Simulation summary

Q: What does r²SCAN+rVV10 give for a-Al19.8B17.8Zr2O60.4 (remark: a learned potential made the glass)?
A: The ⟨Z*⟩ of Al is 2.82 e, the ⟨Z*⟩ of B is 2.24 e, the ⟨Z*⟩ of O is -1.73 e and the ⟨Z*⟩ of Zr is 4.49 e.

Task: estimate the DFT-HSE06 result for HgZn4SSe4 (No. 160).
Answer: average volume per atom 23.6 Å³ per atom

Task: estimate the r²SCAN+U and HSE06 result for ZnNiMnO4 (P4122).
Answer: maximum polar-mode LO frequency ωLO 707 cm⁻¹

Q: What does r²SCAN+U give for Na2BaMn(PO4)2 (No. 164)?
A: The average volume per atom is 12.8 Å³ per atom.

Q: What does DFT-r2SCAN give for MnNb2N3 (C2/m)?
A: The formation energy is -0.99 eV atom⁻¹.

Task: estimate the PBEsol + spin-orbit coupling result for Pt2Ge (I4/mmm).
Answer: electrical resistivity along the a axis at 300 K 7.9 μΩ cm and c-axis resistivity at 300 K 5.7 μΩ cm

Q: What does DFT-r2SCAN give for CuFeCrSe4 (No. 91)?
A: The normalized volume derivative of the magnetic moment, (V/M)(dM/dV) is 1.22 and the bulk modulus B is 75.6 GPa.

Q: What does DFT-r2SCAN give for LaCdSi (No. 109)?
A: The formation energy is -0.56 eV atom⁻¹.

Task: estimate the DFT-r2SCAN result for interfacial phosphorus impurity on germanium lattice sites, NiGe(010) on Ge(001) (1.55×10¹⁴/cm²) (remark: the Fermi level reaches a band edge; a lone dopant may differ; an idealized interface; this method failed its lab check).
Answer: Schottky barrier height for electrons 0.33 eV and Schottky barrier height to p-type material, φBp 0.03 eV

Task: estimate the DFT-r2SCAN result for Mg4Pt2GaGe (P4/mmm).
Answer: shear elastic modulus 37 GPa and Young modulus 98 GPa

Task: estimate the DFT-r2SCAN result for AgSbSO2F6 (No. 14).
Answer: closest S–O contact distance 1.44 angstrom, closest Sb–F contact distance 1.90 angstrom and closest Ag–F contact distance 2.47 angstrom

Task: estimate the DFT-PBEsol result for Ba2CaO3 (C2/c) (+3.6% shear strain between [001] and [010]).
Answer: lowest zone-centre optic mode frequency (negative when imaginary) 42.51 cm⁻¹, direction-averaged optical dielectric constant 4.072 and mean long-wavelength refractive index 2.018

Task: estimate the OFR2 result for ZrVB4 (P6/mmm).
Answer: average volume per atom 9.0 Å³ per atom

Q: What does r²SCAN+rVV10 with HSE06 band edges give for Hg on Mg's site in MgHg3S4 (P-43m) (in the growth that favours it most) (remark: further charges may be stable)?
A: The formation energy with the Fermi level at midgap is -0.05 eV.

Task: estimate the r²SCAN+rVV10 result for P42/mnm CrO2(110) on I-42d CuGaSe2(101) (remark: this method failed a lab check: work of separation).
Answer: ideal work of separation 1.16 J/m^2

Task: estimate the GLLB-SC result for ilmenite-type ZnSnO3 (R-3).
Answer: calculated ΔEg (smallest vertical gap minus band gap, GLLB-SC) 0.05 eV

Task: estimate the r²SCAN with HSE06 band edges result for NbSn2 on a CdSe(0001) substrate (remark: this method failed its lab check).
Answer: ΦBn -0.21 eV and ΦBp 1.62 eV

Task: estimate the r²SCAN+U result for K5NaCe2(SO4)6 (No. 12).
Answer: u_rms(Ce) along a at 298 K 0.090 angstrom, rms displacement u_rms of Ce along [010] at T = 298 K 0.086 angstrom, rms vibrational amplitude of cerium in the c direction at 298 K 0.087 angstrom, u_rms(S) along a at 298 K 0.091 angstrom, rms displacement u_rms of S along [010] at T = 298 K 0.090 angstrom and rms vibrational amplitude of sulfur in the c direction at 298 K 0.101 angstrom

Q: What does r²SCAN+rVV10 give for U2O3Cl4 (C2/m)?
A: The E_above_hull is 42 meV atom⁻¹, the E_coh is 5.58 eV atom⁻¹, the ρ is 5.35 g cm⁻³ and the ΔEf with SOC is -2.737 eV atom⁻¹.

Q: What does DFT-r2SCAN give for Cu15Al4Sn (No. 123)?
A: The interband contribution to ε2 at 3 eV is 11 and the interband contribution to ε2 at 5 eV is 7.1.

Task: estimate the r²SCAN with HSE06 band edges result for a scandium monovacancy in scandium orthoniobate (No. 30).
Answer: unpaired electron number in the q = +2 state 1, unpaired electron number in the q = 0 state 1, unpaired electron number in the q = -1 state 0.00 and unpaired electron number in the q = -3 state 0.00

Task: estimate the r²SCAN+rVV10 with HSE06 band edges result for the F-43m AlP(110)/Pn-3m SiC2N4(110) heterointerface.
Answer: valence band offset (AlP relative to SiC2N4) 1.57 eV and conduction band offset (AlP relative to SiC2N4) -1.73 eV

Q: What does DFT-r2SCAN give for Rh2ZnTe (R-3m)?
A: The calculated E_gap is 0.00 eV.

Q: What does Eliashberg theory (on r²SCAN's linear response, with PBEsol's spin-orbit correction) give for Ta3NbC4 (No. 65)?
A: The Sommerfeld constant from r2SCAN with any spin-orbit coupling correction included is 11.12 mJ/(mol K²), the r2SCAN superconducting critical temperature from the anisotropic Eliashberg equations with any spin–orbit coupling (SOC) correction applied is 11.9 K, the electron-phonon mass enhancement parameter λ is 0.93, the superconducting Tc within the isotropic approximation to Eliashberg theory is 11.9 K, the spread of the SC gap Δ(k) over the FS (r2SCAN, incl. any SOC correction) is 25 % and the clean-limit λL (r2SCAN, SOC-corrected where applicable) is 37 nm.